Calculations on cubic Cr2Co21B6 in Fm-3m, No. 225 with DFT (r2SCAN) yield a principal component of the electric field gradient at the chromium site of 0.00 ×10²¹ V/m², a principal component of the electric field gradient at the boron site of 0.40 ×10²¹ V/m², a ηQ(B) of 0.00, a modulus of the boron nuclear quadrupole coupling e²Qq/h of 0.397 MHz and a B NQR frequency ν_NQR (highest line) of 0.199 MHz.
Calculations on monoclinic Pd5Sn in C2/m, No. 12 with DFT (r2SCAN) yield a V/N of 15.6 A^3/atom.
Calculations on tetragonal YCuGa3 in I-4m2, No. 119 with DFT (r2SCAN) yield a shear modulus G of 53.0 GPa, an E of 134 GPa, a Poisson ratio (ν) of 0.27, a theoretical density of 6.86 g/cm3, a B of 95.3 GPa and an A^U of 0.02.
With PBEsol+DMFT, we obtain for orthorhombic WPt2Co in Cmcm, No. 63 a largest lasting magnetic moment of any d shell in the paramagnetic regime of 0.412 Bohr magnetons, a largest instantaneous d-shell moment m_inst of 1.503 Bohr magnetons and a QP mass enhancement of 1.373.
Calculations on orthorhombic VFe5Pt6 in Cmmm, No. 65 with DFT (r2SCAN) yield a V/N of 14.0 A^3/atom.
With DFT (r2SCAN), we obtain for the (10-10) face of hexagonal CaGaSn in P63/mmc, No. 194 (terminated by 0.5 Ca (out of 2 Ca), with Ga (out of GaSn), Sn (out of GaSn), 1.5 Ca (out of 2 Ca) and GaSn beneath) an out-of-plane displacement of outer calcium atoms (positive away from the slab centre) of -0.21 Å.
With DFT (r2SCAN), we obtain for hexagonal Zr3PdPt2Zn3 in P-62m, No. 189 a ΔHf of -0.82 eV/atom.
Calculations on orthorhombic La2Rh4IrB4 in Fmmm, No. 69 with DFT (r2SCAN) yield a V/N of 14.3 A^3/atom.
With hybrid DFT (HSE06), we obtain for monoclinic Pb3(PO4)2 in C2/c, No. 15 a theoretical smallest direct band-gap energy Eg,dir of 4.64 eV, a theoretical band gap in the presence of spin-orbit coupling of 4.36 eV and a theoretical spin-orbit-corrected direct band-gap energy of 4.36 eV.
Calculations on SrCaGe2 in Pmc21 with DFT (r2SCAN) yield an ε′(633 nm) of 18 and an imaginary part of the dielectric function at 633 nm of 10.
Calculations on WPtCd in P4/nmm with hybrid DFT (HSE06) yield a wavenumber of the lowest-lying optical phonon at the Brillouin zone centre (negative if imaginary) of 22.46 1/cm.
With DFT (r2SCAN), we obtain for tetragonal RbK2AsO4 in I-42m, No. 121 an electron occupation of the 4p subshell per rubidium atom of 6.0, a VBM-referenced center of mass of the occupied Rb 4p partial DOS of -9.68 eV, an electron occupation of the 3p subshell per potassium atom of 6.0, a VBM-referenced center of mass of the occupied K 3p partial DOS of -11.61 eV, an electron occupation of the 4s subshell per arsenic atom of 0.5 and a VBM-referenced center of mass of the occupied As 4s partial DOS of -7.09 eV.
With DFT (r2SCAN), we obtain for trigonal Zr3Ir2RhAl3 in P31m, No. 157 a N(E) within ~0.4 eV of EF of 0.536 states/eV per atom.
Calculations on tetragonal PaCm4O10 in I4/mmm, No. 139 with hybrid DFT (HSE06) yield a theoretical energy gap for one spin direction of 4.53 eV.
Calculations on rhombohedral HfH2S in R3m, No. 160 with DFT (r2SCAN) yield a phonon free energy Fph(50 K) of 124 meV/atom, a phonon free energy Fph(100 K) of 123 meV/atom, a phonon free energy Fph(200 K) of 116 meV/atom, a phonon free energy Fph(298 K) of 103 meV/atom, a phonon free energy Fph(600 K) of 39 meV/atom and a phonon free energy Fph(1000 K) of -92 meV/atom.
With HSE06 with spin–orbit coupling, we obtain for electrons in ZnTiN2 in Pna21 a S (300 K, doping 1e+18 cm⁻³) of -550 μV/K, a S (300 K, doping 1e+19 cm⁻³) of -353 μV/K, a S (300 K, doping 1e+20 cm⁻³) of -171 μV/K and a S (300 K, doping 1e+21 cm⁻³) of -48 μV/K.